Simulation summary

SrZrO3 (space group Pnma), +6.75% shear strain between [010] and [100] by DFT-PBEsol => ΔE vs. the undeformed cell 17.53 meV atom⁻¹, shear stress 6.064 GPa
SiP2O6F2 (space group P-3), +1.5% (0001) biaxial strain by rev-vdW-DF2 => ΔE vs. the undeformed cell 1.751 meV atom⁻¹, average in-plane normal stress (+ tensile, − compressive) 1.931 GPa